Compound; Symmetry; Functional; Result
Al5Co3; Im-3m; MACE-MPA-0 (machine-learned potential); "volume of the conventional unit cell 198.3 Å³; number of atoms in the cell 16; volume per atom 12.40 Å³"
AsBiCoPd; Pmm2; r2SCAN meta-GGA; conventional cell volume (Z = 2) 144.5 Å³
SrGa2S4; Fddd; optB88-vdW; cell volume V (224 atoms) 5316 Å³
SeSi; P222_1; r2SCAN+rVV10; cell volume V (68 atoms) 1619 Å³
CdS2Zn; P-4m2; r2SCAN+D3(BJ)-ATM; "cell volume V 88.25 Å³; number of atoms in the cell 4"
AlCoPt; P3m1; PET-OMat-S (machine-learned potential); "volume of the unit cell 40.76 Å³; number of formula units Z 1"
Hf2Si; I4/mcm; HSE06 hybrid DFT; "cell volume V (Z = 4) 224.2 Å³; volume per atom 18.69 Å³"
Au3Mg2SnSr3; Amm2; PET-OMAD-S (machine-learned potential); unit-cell volume (Z = 2) 458.9 Å³
CdSn2Te3; I4/mmm; r2SCAN meta-GGA; "cell volume V 370.0 Å³; number of formula units Z 2"
MgNi2Si3; I4/mmm; DFT (PBEsol); "volume of the conventional unit cell 338.1 Å³; number of formula units Z 4; volume per atom 14.09 Å³"
GeNiTi; P-6m2; DFT-LDA; "unit cell volume 39.18 Å³; number of formula units Z 1"
FeO3Ti; R3c; DFT (PBE); conventional cell volume (hexagonal axes, Z = 6) 312.9 Å³
CsTiCl3; P63/mmc; r2SCAN+rVV10; unit cell volume (Z = 2) 270.7 Å³
ClCu3I2; Cmc2_1; HSE06+D3; "unit cell volume (24 atoms) 572.4 Å³; volume per atom 23.85 Å³"
B2HfNb; Amm2; r2SCAN+rVV10; "unit cell volume 96.40 Å³; number of atoms in the cell 8"
Ba2InSn3; Cm; HSEsol; cell volume V (Z = 2) 389.5 Å³
SSb2Y3; P-3m1; PET-OMat-S (machine-learned potential); "cell volume 161.0 Å³; number of atoms in the cell 6"
Re2GaGe2Si; P4mm; r2SCAN meta-GGA; volume of the unit cell (Z = 1) 85.02 Å³
CMo2N3Ru2; P3m1; r2SCAN meta-GGA; cell volume V (8 atoms) 83.30 Å³
MgO6V2; C2/m; DFT (PBEsol); volume of the conventional unit cell (18 atoms) 237.0 Å³
Bi2HfO6Sr; R3; r2SCAN meta-GGA; conventional cell volume (hexagonal axes, 30 atoms) 469.1 Å³
As7B3Ga4; R3m; r2SCAN meta-GGA; cell volume V (hexagonal axes, Z = 3) 789.7 Å³
F6Rb3Y; R-3; r2SCAN meta-GGA; "conventional cell volume (hexagonal axes) 635.1 Å³; number of formula units Z 3"
As2Ga2AlSb5; R3m; HSE06 hybrid DFT; "cell volume V (hexagonal axes) 938.5 Å³; number of atoms in the cell 30"